First-principles data

1. La2CdGeO6 in R-3: DFT (r2SCAN) energy separation between the two highest valence bands 0.00 eV
2. Ac<sub>2</sub>BrF<sub>5</sub> in No. 71: DFT (r2SCAN) energy separation between the two highest valence bands 0.08 eV
3. KIn2Sn2Cl7 in Imm2: r²SCAN+rVV10 energy separation between the two highest valence bands 0.17 eV
4. Cs<sub>2</sub>Rb<sub>2</sub>CdAs<sub>2</sub> in No. 166: r²SCAN+rVV10 energy separation between the two highest valence bands 0.31 eV
5. C<sub>11</sub>H<sub>12</sub>N<sub>4</sub> in No. 15: r²SCAN+rVV10 energy separation between the two highest valence bands 0.04 eV
6. Ga<sub>27</sub>As<sub>25</sub>N<sub>2</sub> in No. 1: DFT (r2SCAN) energy separation between the two highest valence bands 0.01 eV
7. hexagonal potassium bismuthide in No. 194: r²SCAN+rVV10 energy separation between the two highest valence bands 0.00 eV
8. Rb<sub>2</sub>BrCl in No. 166: r²SCAN+rVV10 energy separation between the two highest valence bands 0.00 eV